Calculated properties

Formula, Space group, Case, Method, Remark, Result, measured
Pb3Sn3Se2Te4, "P-1, No. 2", "neutral Se-on-Sn antisite (site 2 of 2), 36-site supercell", PBEsol, -, mean outward NN displacement Δr around the defect -0.010 Å; maximum host-atom displacement 0.314 Å, -
rutile MgF2, P42/mnm, "(100) surface, 13.9 Å film", LDA, -, surface electron affinity (EA) 3.0 eV, -
Pb6SiO8, "F-43m, No. 216", -, SevenNet-0 (machine-learned potential), without LO-TO splitting, highest phonon wavenumber at q = 0 (without LO–TO splitting) 764 1/cm, -
Ba4HfTi3O12, "I4mm, No. 107", "vacancy-mediated Ba self-diffusion, ion charge: 2, path: the easiest", r2SCAN on a learned potential's paths, -, migration barrier 4.67 eV, -
CeAm2O6, "P-3m1, No. 164", -, r²SCAN, -, Fermi-level density of states 0.58 per eV per atom, -
Cs2MgCdAs2, "P-4m2, No. 115", -, PBEsol+D3, -, calculated energy gap 0.5 eV, -
AgInTe2, "Pna21, No. 33", -, r2SCAN+rVV10 shifted to the HSE06 gap, -, calculated absorption threshold measured from the band-gap energy 0.09 eV; photon energy at which the direct absorption coefficient reaches 10 μm⁻¹ 2.28 eV; direct optical absorption coefficient α at λ = 589 nm 7.8 per μm; maximum theoretical PV efficiency for a 0.5-micrometer-thick absorber (direct absorption only) 29.9 %, -
Zr6Co4AgAu, I4/mmm, +1% uniaxial strain along [001], EAM (force field), -, cell volume per atom 18 Å^3/atom, -
Cu3Mn(PO4)4, "Pm, No. 6", -, r2SCAN+U, -, magnetic moment 0.2 μ_B/atom, -
FeNi6Cu, "P-6m2, No. 187", -, r²SCAN, -, partial DOS of Fe 3d states at EF per eV and Fe atom 0.22; partial DOS of Ni 3d states at EF per eV and Ni atom 0.64; partial DOS of Cu 3d states at EF per eV and Cu atom 0.18, -
Y3NbO7, "C2221, No. 20", -, r²SCAN, signs depend on the cell's orientation, r63^el 0.01 pm/V; r41^el 0.01 pm/V; r52^el 0.01 pm/V, -
TmPdZn, "P-62m, No. 189", -, r²SCAN, -, C_abs/V of a small sphere in water (400–700 nm) 24 μm²/μm³; C_abs/V of a small sphere in water (700–1350 nm) 4.6 μm²/μm³, -
Pd6NiBi, "P4/mmm, No. 123", -, PBEsol, -, orbital moment of the most magnetic element 0.091 μ_B; ν_VRH 0.389; polycrystalline longitudinal elastic wave velocity vl 4.292 km/s; polycrystalline shear wave velocity 1.827 km/s; Debye characteristic temperature from elastic data 248.2 K, -
K3AsS3, P213, -, r2SCAN+rVV10 and r2SCAN, -, C11 33.6 GPa; C12 12.9 GPa; C44 10.1 GPa, -
Ca2SiS4, Fddd, -, r²SCAN, -, bulk modulus B 51 GPa, -
ScWN3, "P21/m, No. 11", W self-interstitial, r2SCAN with HSE06 band edges, further charges may be stable, "PL FWHM (300 K, hole capture, initial charge +3) 0.46 eV", -
CuNiCr4Se8, "F-43m, No. 216", "neutral Cu monovacancy, in the copper-rich limit", r²SCAN, -, E_form 1.0 eV, -
TiTaRh, "Cmcm, No. 63", -, r²SCAN, -, calculated energy gap 0.0 eV, -
RhCd2, P4/mmm, -, PBEsol, -, polycrystalline shear wave velocity 2.299 km/s; Debye characteristic temperature from elastic data 280.4 K, -
PrSn3, Pm-3m, -, r²SCAN, -, "bare plasma frequency ωpl 7.30 eV; vF,rms 10.1 ×10⁵ m/s; bulk resistivity × electron mean free path 10.0 ×10⁻¹⁶ Ω m²", -
LaAlRu2O6, R3, on the lattice of LaScRu2O6, PBEsol, -, "near-Fermi-level density of states (DOS, window half-width ≈ 0.2 eV) 0.490 states/eV per atom; spin polarization P close to the Fermi level -77.46 %; highest spin moment of any atom 1.022 μ_B", -
TaCo, Pm-3m, -, r²SCAN, -, magnetic moment 0.9 μ_B/atom, -
P3121 BaZnO2(10-10) on F-43m BAs(111)B, -, -, r2SCAN+rVV10, -, work of separation per unit area 2.13 J/m2; shortest nearest-neighbour distance across the interface 1.23 Å; interface dipole potential -3.13 eV, -
A15 Cr3Ir, -, "Pt at the Ir position, 1 out of 8", BEEF-vdW, -, "near-Fermi-level density of states (DOS, window half-width ≈ 0.4 eV) 1.458 states/eV per atom", -
TiTaRh5Pt, Pmm2, -, r²SCAN, -, bulk modulus B 271 GPa, -
Y3Ru4Ge13, Pm-3n, -, r²SCAN, -, C11 212 GPa; C12 73.5 GPa; C44 58.3 GPa, -
Pt4AgBi, "F-43m, No. 216", -, r²SCAN, -, mean net atomic charge of Pt from Bader analysis -0.35 e; mean net atomic charge of Ag from Bader analysis 0.31 e; mean net atomic charge of Bi from Bader analysis 1.07 e, -
Mg on a ZnS(110) substrate, -, -, r2SCAN with HSE06 band edges, this method failed a lab check: a barrier's change between two contacts on one III–V crystal; this method failed a lab check: a barrier's change between two nitrides or other such compounds on Si or Ge, Schottky barrier Φn 1.18 eV; Schottky barrier Φp 2.18 eV, "Mg on ZnS: Schottky barrier for electrons 0.82 eV (300 K, vacuum cleaved, photoresponse)"
tetragonal SrHfO3, "I4/mcm, No. 140", [110] axis strained uniaxially by -0.75%, r²SCAN, -, calculated energy gap 4.7 eV, "unstrained SrHfO3 (cubic perovskite, Pm-3m): band gap 6.1 eV"
InSn2Se3, "Immm, No. 71", -, r2SCAN+rVV10, -, ρ × λ (worst axis) 36.3 ×10⁻¹⁶ Ω m², -
V3Cr3Ga2, "Pmm2, No. 25", -, HSE06, -, calculated energy gap 0.0 eV, -
Te2Se, "R3m, No. 160", at 1 GPa, r2SCAN+D3(BJ), -, length of lattice vector a 4.034 Å; lattice parameter c 19.03 Å; density 6.207 g/cc; ⟨dNN⟩ 2.886 Å; minimum first-shell distance around Te 2.834 Å; d_max from Te to its first coordination shell 2.991 Å, -